We ran DFT (PBEsol) on hexagonal ScPtGa in P6̄2m, #189 and found that its unit-cell volume is 152.1 Å³, its number of formula units Z is 3 and its volume per atom is 16.90 Å³.
When tetragonal SrCrO₃ is calculated with r²SCAN+U, the unit-cell volume is 55.65 Å³, the number of formula units Z is 1 and the volume per atom is 11.13 Å³.
When monoclinic CuAlCl₅ in C2/c, #15 is calculated with r²SCAN+rVV10, the unit-cell volume (28 atoms) is 681.2 Å³.
When FeMoF6 in C2/m is calculated with r²SCAN+U, the unit-cell volume is 759.4 Å³ and the number of formula units Z is 6.
When monoclinic LaV₃Sb₄ in Cm, #8 is calculated with DFT (r2SCAN), the unit-cell volume is 711.0 Å³, the number of formula units Z is 4 and the volume per atom is 22.22 Å³.
When BaZn2P2 in P-3m1 is calculated with PET-OMat-S (machine-learned potential), the unit-cell volume (5 atoms) is 113.5 Å³ and the volume per atom is 22.70 Å³.
We ran DFT (r2SCAN) on orthorhombic Fe₅Ir in Cmmm, #65 and found that its unit-cell volume is 148.2 Å³, its number of formula units Z is 2 and its volume per atom is 12.35 Å³.
We ran DFT (r2SCAN) on orthorhombic Mg₂Zn₄S₅Se in Pmm2, #25 and found that its unit-cell volume is 205.8 Å³, its number of atoms in the cell is 12 and its volume per atom is 17.15 Å³.
When monoclinic Ge₃SSeTe in Cm, #8 is calculated with PET-OMAD-S (machine-learned potential), the unit-cell volume (12 atoms) is 277.5 Å³ and the volume per atom is 23.13 Å³.
We ran r²SCAN+D4 on alpha-Si₃N₄ and found that its unit-cell volume is 290.6 Å³ and its number of atoms in the cell is 28.
When MgCd3S4 in P-43m is calculated with DFT (r2SCAN), the unit-cell volume is 197.4 Å³, the number of formula units Z is 1 and the volume per atom is 24.67 Å³.
We ran DFT (r2SCAN) on trigonal TiCrAs₂ in P3̄m1, #164 and found that its unit-cell volume is 68.20 Å³ and its number of formula units Z is 1.
We ran DFT (r2SCAN) on BaSF in C2/m and found that its unit-cell volume is 273.7 Å³ and its number of formula units Z is 4.
We ran DFT (r2SCAN) on hexagonal Zr₅Ga₄ in P6₃/mcm, #193 and found that its unit-cell volume (18 atoms) is 350.1 Å³.
When In2SiO3 in Pnma is calculated with DFT (r2SCAN), the unit-cell volume is 478.3 Å³ and the number of formula units Z is 4.
We ran rev-vdW-DF2 on ScSe3 in P4/ncc and found that its unit-cell volume is 1718 Å³ and its number of formula units Z is 20.
When trigonal NaGeSb in P3m1, #156 is calculated with PBE0, the unit-cell volume is 83.54 Å³, the number of formula units Z is 1 and the volume per atom is 27.85 Å³.
We ran PBE+D3(BJ) on monoclinic NbWN₂I₂ in Cm, #8 and found that its unit-cell volume is 216.8 Å³ and its number of formula units Z is 2.
When tetragonal Zr₅Mn₄Cu in P4/mmm, #123 is calculated with DFT (r2SCAN), the unit-cell volume (Z = 1) is 187.0 Å³.
We ran r²SCAN+rVV10 on CsKPbCl6 in P312 and found that its unit-cell volume (9 atoms) is 336.4 Å³ and its volume per atom is 37.38 Å³.
We ran PET-MAD-S 1.6 (machine-learned potential) on hexagonal Zr₃Cu₂AuAl₃ in P6̄2m, #189 and found that its unit-cell volume (Z = 1) is 155.0 Å³ and its volume per atom is 17.22 Å³.
We ran DFT (PBEsol) on orthorhombic HfV₂C₂ in Immm, #71 and found that its unit-cell volume is 118.1 Å³ and its number of atoms in the cell is 10.
When Hf2Zr3Rh in R-3m is calculated with DFT (r2SCAN), the unit-cell volume (hexagonal axes) is 384.1 Å³, the number of atoms in the cell is 18 and the volume per atom is 21.34 Å³.
We ran DFT (r2SCAN) on rock-salt YAs and found that its unit-cell volume (8 atoms) is 197.6 Å³ and its volume per atom is 24.70 Å³.